thallium strontium uranium sulfide Tl2Sr2US6 in C2/m by r2SCAN+rVV10 => ΔHf -1.50 eV/atom
BiAuS2 in P1 by r2SCAN+rVV10 => ΔHf -0.22 eV/atom
CsSrBi in P4/nmm by PBEsol => ΔHf -0.73 eV/atom
thallium indium gallium bromide Tl2InGaBr4 in P2/m by r2SCAN+rVV10 => ΔHf -0.74 eV/atom
zirconium copper oxide Zr4CuO2 in Cmcm by r2SCAN => ΔHf -1.70 eV/atom
calcium lead bromide CaPbBr4 in C2/m by r2SCAN+rVV10 => ΔHf -1.66 eV/atom
zirconium nickel silicide ZrNi6Si4 in P-6m2 by BEEF-vdW => ΔHf -0.65 eV/atom
barium calcium ruthenium antimonide Ba2CaRuSb3 in P-1 by r2SCAN => ΔHf -0.93 eV/atom